DFT results

baddeleyite-type hafnium dioxide, C dopant on an O site paired with an In dopant on a Hf site / hybrid DFT (HSE06) / metastable transition level above valence band (-1/-2) 3.15 eV / metastable transition level below conduction band (-1/-2) 2.53 eV / metastable transition level above valence band (-2/-3) 3.25 eV / metastable transition level below conduction band (-2/-3) 2.43 eV
bridgmanite (magnesium metasilicate), Al dopant on a Si site / r2SCAN with HSE06 band edges (remark: further charges may be stable) / emission width at 300 K (electron capture at charge 0) 0.83 eV
MgPd3Au12 [P4/mmm], Zn substituting for Pd (site 2 of 2), 1 in 6 / optPBE-vdW / density of states within about 0.4 eV of the Fermi level 0.333 states/eV per atom
Cu5Au6Ga [P2/m] / DFT (r2SCAN) / field gradient Vzz (Ga) 0.80 ×10²¹ V/m² / field gradient's asymmetry (Ga) 0.63 / quadrupole coupling size (Ga) 3.32 MHz / highest NQR line (Ga) 1.77 MHz
Cd2Zn2TeSe3 [C2] / HSEsol / volume 26.3 Å³/atom
InSbS3 [Pnma], Te on Sb's site / r2SCAN+rVV10 with HSE06 band edges / transition level above valence band (+1/0) 1.42 eV / transition level below conduction band (+1/0) 0.71 eV / transition level above valence band (0/-1) 1.45 eV / transition level below conduction band (0/-1) 0.68 eV
SrMg7Al5 [Imm2] / DFT (r2SCAN) / permittivity at 633 nm (ε1) -25 / permittivity at 633 nm (ε2) 22
AgGa2LaRh [P4/nmm, tetragonal] / DFT (r2SCAN) / resistivity times mean free path along worst axis 19.4 ×10⁻¹⁶ Ω m²
Ga3Hf3Sb3Zr7 [P-62m, hexagonal] / DFT (r2SCAN) / reflectance (450 nm) 51 % / reflectance (550 nm) 52 % / reflectance (633 nm) 51 % / reflectance (650 nm) 52 %
Cd2K2O12S3 [P213, cubic], (110) surface / DFT (r2SCAN) / surface energy 0.52 J/m2
Fe4Ni2PdPt [Cmmm, orthorhombic], at 2.5 GPa / HSE03 / density of states within about 0.2 eV of the Fermi level 0.463 states/eV per atom / spin polarisation near the Fermi level -57.37 % / largest spin moment on one atom 3.291 μB
Li2NpSe3 [Cmmm, orthorhombic] / DFT (r2SCAN) / formation energy -1.55 eV/atom
AlFeHfPd [F-43m, cubic] / DFT (r2SCAN) / states at the Fermi level per eV per atom of its element (Hf 5d) 0.47 / states at the Fermi level per eV per atom of its element (Fe 3d) 0.76 / states at the Fermi level per eV per atom of its element (Pd 4d) 0.19 / states at the Fermi level per eV per atom of its element (Al 3p) 0.22
Br8CsH2V [P-1, triclinic] / hybrid DFT (HSE06) / calculated least direct gap 1.37 eV / calculated band gap with spin-orbit coupling 1.26 eV
BaCuInSi2 [I-4m2, tetragonal], on the lattice of BaCuAlSi2 / DFT (PBEsol) / lowest optical phonon at the zone centre (negative if imaginary) 36.29 cm⁻¹
As3Se4 [C2/m, monoclinic] / r2SCAN+rVV10 / states at the Fermi level per eV per atom of its element (As 4s) 0.010 / states at the Fermi level per eV per atom of its element (As 4p) 0.33 / states at the Fermi level per eV per atom of its element (Se 4p) 0.12